compound; space group; theory; result
orthorhombic Ta-Fe-Al compound TaFeAl; Imma; r2SCAN; "unit-cell volume 171.5 Å³; number of formula units Z 4"
Rb2CsKAg4S4; C2/m; r2SCAN; "unit-cell volume 655.0 Å³; number of formula units Z 2; volume per atom 27.29 Å³"
Hf2ZrNbN4; Cmmm; PET-OMAD-S (machine-learned potential); unit-cell volume (Z = 2) 180.0 Å³
tetragonal Ba2OTe; P4/nmm; PBEsol; unit-cell volume (Z = 2) 247.5 Å³
CdRh2Se4; Fd-3m; r2SCAN; "unit-cell volume (56 atoms) 1224 Å³; volume per atom 21.86 Å³"
orthorhombic Y-Ni-Rh compound Y3NiRh2; Cmcm; r2SCAN; "unit-cell volume 499.9 Å³; number of formula units Z 4; volume per atom 20.83 Å³"
monoclinic indium gallium aluminum oxide (InGa2AlO6); Cm; PBEsol; "unit-cell volume 221.4 Å³; number of formula units Z 2"
YMn2GeSi; I4mm; r2SCAN; unit-cell volume (10 atoms) 174.0 Å³